DFT results

1. hexagonal zinc metatitanate: BLYP unit cell volume (hexagonal axes, 30 atoms) 330.5 Å³
2. Sr2PdZn (R3m): r2SCAN+rVV10 unit cell volume (hexagonal axes, 12 atoms) 392.9 Å³
3. tetragonal K2Na2PoS (P4/nmm): HSE06 hybrid DFT unit cell volume (12 atoms) 380.3 Å³
4. orthorhombic ZrCo6Al5 (Cmmm): r2SCAN meta-GGA unit cell volume (Z = 2) 295.0 Å³
5. cubic Sr3AuN (Pm-3m): PET-OMAD-S (machine-learned potential) unit cell volume (Z = 1) 132.7 Å³
6. triclinic CaGa2SSe3 (P1): HSE06 hybrid DFT unit cell volume (7 atoms) 185.0 Å³
7. monoclinic Sn3ReSe8 (Cm): rev-vdW-DF2 unit cell volume 602.6 Å³, number of formula units Z 2, volume per atom 25.11 Å³
8. orthorhombic PrMn2O5 (Pbam): r2SCAN+U unit cell volume 378.2 Å³, number of atoms in the cell 32, volume per atom 11.82 Å³
9. tetragonal LaSc2Ga3 (P4/mmm): r2SCAN+D3(BJ)-ATM unit cell volume (6 atoms) 124.9 Å³, volume per atom 20.82 Å³
10. rhombohedral Ag3Au3Sn2 (R3m): PET-OMat-S (machine-learned potential) unit cell volume (hexagonal axes) 474.9 Å³, number of atoms in the cell 24
11. NaNiAl4As2 (R-3m): r2SCAN meta-GGA unit cell volume (hexagonal axes, Z = 3) 451.7 Å³
12. tetragonal NiCu8Pt3 (I-4m2): DFT (PBE) unit cell volume 313.4 Å³, number of formula units Z 2
13. monoclinic Tl2Si2O7 (C2/m): r2SCAN+rVV10 unit cell volume (Z = 2) 279.2 Å³
14. tetragonal Ag2ZnPbTe4 (I-4): GAM unit cell volume (16 atoms) 587.7 Å³, volume per atom 36.73 Å³
15. orthorhombic K2CuP2O7 (Pnma): r2SCAN meta-GGA unit cell volume (48 atoms) 714.7 Å³
16. cubic germanium dioxide (GeO2) (Pa-3): MACE-MPA-0 (machine-learned potential) unit cell volume 108.5 Å³, number of atoms in the cell 12